Calculated properties

Q: What does r2SCAN give for 15R-ZnS (space group R3m)?
A: The unit cell volume (hexagonal axes) is 586.5 Å³ and the number of formula units Z is 15.

Q: What does rev-vdW-DF2 give for zinc-blende CuCl?
A: The unit cell volume is 155.7 Å³ and the number of atoms in the cell is 8.